Y₂Ir₅B₂ (R3̄m)
functional: r²SCAN
net moment: 0.00 μB/atom

Pd₂CrTe₄ (C2/m), spins parallel
functional: LDA
remark: doubtful
net moment: 0.30 μB/atom

Hf₃ReRh₂ (P4/mmm)
functional: r²SCAN
net moment: 0.00 μB/atom

TiMnIrZn (F4̄3m)
functional: r²SCAN
net moment: 0.94 μB/atom

Sc5Si2Se2 (Cmce)
functional: r²SCAN
net moment: 0.25 μB/atom

La14AlSn (P4/mmm)
functional: r²SCAN
net moment: 0.00 μB/atom

Mg4Mn3Ga3 (Pmma)
functional: r²SCAN
net moment: 0.00 μB/atom

C₈H₂₀AsLiO₄ (C2/c), at 6 GPa
functional: rVV10
net moment: 0.06 μB/atom

trirutile Ta₂VO₆, +1% biaxial strain in the (100) plane
functional: r²SCAN
remark: not the ground state
net moment: 0.33 μB/atom

Fr₂Cu₃NiF₁₀ (P1̄)
functional: r²SCAN+U
net moment: 0.06 μB/atom

Tl3Cu2NiF9 (P-3m1)
functional: r²SCAN+U
net moment: 0.00 μB/atom

Mg2TeS (Pna21)
functional: r²SCAN+rVV10
net moment: 0.00 μB/atom

Sr₆MgSi₂ (Immm)
functional: r²SCAN
net moment: 0.03 μB/atom

NiTaO₄ (F222), on the lattice of FeTaO4
functional: r²SCAN
net moment: 0.00 μB/atom

Ni₄Ir₂GaSi (P4̄m2)
functional: r²SCAN
net moment: 0.34 μB/atom

Na₄Y₃US₈ (R3̄m)
functional: r²SCAN
net moment: 0.00 μB/atom